Ga3K3As4O12 (I-43d, no. 220) / DFT-HSE06 / calculated band gap: 5.45 eV
GaKSb (Pmmn, no. 59) / DFT-HSE06 / calculated band gap: 0.00 eV
NaRb2AsO4 (P2_1/m, no. 11) / DFT-HSE06 / calculated band gap: 5.46 eV
SnMgTe2 (R-3m, no. 166) / r2SCAN+rVV10 / calculated band gap: 0.00 eV
ordered Cs0.5K0.5AgO2 (C2, no. 5), (001) biaxial strain, ε_∥ = -3%, ε_⊥ = 0 / B3PW91 / calculated band gap: 3.13 eV
Sr6IrPt (Amm2) / r2SCAN+rVV10 / calculated band gap: 0.00 eV
1T-PtS2 (P-3m1, no. 164) / DSH / calculated band gap: 1.20 eV; vs experiment: band gap = 0.95 eV (layer-type structure)
KCo2PdCl8 (P-1) / r2SCAN+U+rVV10 / calculated band gap: 0.40 eV
Ba5P4 (Cmce, no. 64) / DFT-HSE06 / calculated band gap: 1.59 eV
AlCaSb (I4/mmm, no. 139), in the CaMgSb lattice / DFT-PBEsol / calculated band gap: 0.00 eV
NiWxMo1−xO4 (x = 0.25) (P2/c, no. 13), substitutionally disordered alloy / DFT-HSE06 / calculated band gap: 3.37 eV
Gd5Ge3C (P63/mcm) / DFT-r2SCAN / calculated band gap: 0.00 eV